Calculated properties

r2SCAN+rVV10 gives the (10-12) surface of CdZnTe2 (space group P3m1) (ending in half a plane of Te over Cd and, on the other side, ending in half a plane of Te over Zn) an average surface formation energy of 0.57 J/m², an energy of occupied surface states above the valence band maximum of 0.37 eV and a half the trace of the mean surface stress tensor (tensile positive) of 0.1 N/m.

SevenNet-0 (machine-learned potential) gives MnFe6Ge (space group P-6m2, #187) (+2.4% uniaxial strain along [11-20]) a strain-induced change in total energy of -13.32 meV/atom and a uniaxial stress (tension positive) of 0.706 GPa.

r2SCAN+U gives Ni2Mo3O12 (space group Pbcn, #60) a maximum local magnetic moment of 1.04 Bohr magnetons, a saturation magnetization of 0.00 T and an energy by which FM order is favored over the best competing order of -2 meV per magnetic atom.

r2SCAN+rVV10 predicts that YInSeS (space group P-6m2, #187) has a maximum phonon wavenumber of 289 cm^-1, an ω_LO,max at Γ of 289 cm^-1, an average phonon frequency ⟨ω⟩ of 131 cm^-1, a Debye temperature from the mean phonon frequency of 252 K, a largest phonon band gap of 0 cm^-1 and an E_ZPE of 24.4 meV/atom.

r²SCAN gives the Mössbauer signal from 121Sb nuclei in Ru2CrSb (space group Fm-3m, #225) an isomer shift (IS) at the Sb site relative to InSb of 3.60 mm/s, an antimony nuclear quadrupole coupling e²Qq of -1.16 mm/s, a main component V_zz of the EFG tensor at Sb of 2.65 ×10²¹ V/m² and a Sb quadrupolar asymmetry parameter η_Q of 0.00.

r2SCAN+rVV10 predicts that YMg(110) (Pm-3m) on top of Cu2GeSe3(010) (Cc) (remark: this method failed a lab check: work of separation) has a W_sep of 2.47 J/m².

r2SCAN+rVV10 with HSE06 band edges gives a Bi-site vacancy (V_Bi) in SrBiS2F (space group P4/nmm, #129) (in the growth that favours it most) (remark: By its imaginary polar vibration the perfect crystal would distort at 0 K, and these numbers are for the undistorted form) a ΔH_f (E_F = E_VBM + E_g/2) of 1.09 eV.

r²SCAN predicts that Hf3Ni7P4 (space group C2/m, #12) has a ħω_p (intraband, unscreened) of 2.28 eV, a smallest principal value of unscreened ħω_p of 1.85 eV, a lowest-energy plasmon of 20.58 eV, an absorptance averaged over the solar spectrum in the opaque limit of 48 %, a visible light transmittance of a 10 nm film of 24 % and a spectral width of the hyperbolic regime of 0.00 eV.